Calculated properties

## Hf₂ZrB₆ in P6/mmm
r²SCAN results
permittivity at 633 nm (ε1): 3.1
permittivity at 633 nm (ε2): 22

## Y₂MgSnN in P4/mmm
r²SCAN results
permittivity at 633 nm (ε1): 10
permittivity at 633 nm (ε2): 9.9

## Sr3Pt7In2 in R-3m
r²SCAN results
permittivity at 633 nm (ε1): -5.5
permittivity at 633 nm (ε2): 18

## V₅P₂N in Pbam
r²SCAN results
permittivity at 633 nm (ε1): -1.9
permittivity at 633 nm (ε2): 28

## Y2ScPdO in P4/mmm
r²SCAN results
permittivity at 633 nm (ε1): 5.2
permittivity at 633 nm (ε2): 15

## V₂CuSn in P4/mmm
r²SCAN results
permittivity at 633 nm (ε1): 12
permittivity at 633 nm (ε2): 24

## Ti₃Pd₅ in P4/mmm
r²SCAN results
permittivity at 633 nm (ε1): 13
permittivity at 633 nm (ε2): 18

## BaCaCu₂Ga₂ in P3̄m1
r²SCAN results
permittivity at 633 nm (ε1): -7.8
permittivity at 633 nm (ε2): 12

## La₆PSe₂S₃ in C2/m
r²SCAN+rVV10 results
permittivity at 633 nm (ε1): -0.55
permittivity at 633 nm (ε2): 1.8

## SrPt₂Ge₂ in P4/nmm
r²SCAN results
permittivity at 633 nm (ε1): -11
permittivity at 633 nm (ε2): 13

## LaPt3P in I4mm
r²SCAN results
permittivity at 633 nm (ε1): -0.84
permittivity at 633 nm (ε2): 11

## Y₃Ni₄In₄ in Immm
r²SCAN results
permittivity at 633 nm (ε1): -2.4
permittivity at 633 nm (ε2): 18

## Lu₄NiGa₁₂ in Im3̄m
r²SCAN results
permittivity at 633 nm (ε1): -6.2
permittivity at 633 nm (ε2): 32

## La₅Sn₂OSe in P4/mmm
r²SCAN+rVV10 results
permittivity at 633 nm (ε1): 1.7
permittivity at 633 nm (ε2): 12

## CaPd₈Zn₄ in I4/mmm
r²SCAN results
permittivity at 633 nm (ε1): -5.4
permittivity at 633 nm (ε2): 18

## Hf₃NiAl₃Si₂ in P6̄2m
r²SCAN results
permittivity at 633 nm (ε1): 6.4
permittivity at 633 nm (ε2): 24

## SrYS₂ in R3̄m
r²SCAN results
permittivity at 633 nm (ε1): -1.2
permittivity at 633 nm (ε2): 1.2

## La₂PdGe₂ in C2/m
r²SCAN results
permittivity at 633 nm (ε1): 6.4
permittivity at 633 nm (ε2): 17

## HgAsP in P1̄
r²SCAN+rVV10 results
permittivity at 633 nm (ε1): 9.1
permittivity at 633 nm (ε2): 12

## VWP₂ in P3̄m1
r²SCAN results
permittivity at 633 nm (ε1): 2.0
permittivity at 633 nm (ε2): 22

## LaGaP in C2/m
r²SCAN+rVV10 results
permittivity at 633 nm (ε1): 2.4
permittivity at 633 nm (ε2): 5.3

## Ca₂MgAg₅ in I4/mmm
r²SCAN results
permittivity at 633 nm (ε1): -9.1
permittivity at 633 nm (ε2): 9.4

## TaGa₃ in Imm2
r²SCAN results
permittivity at 633 nm (ε1): 6.2
permittivity at 633 nm (ε2): 24

## TiPtZn in Cmcm
r²SCAN results
permittivity at 633 nm (ε1): 0.98
permittivity at 633 nm (ε2): 23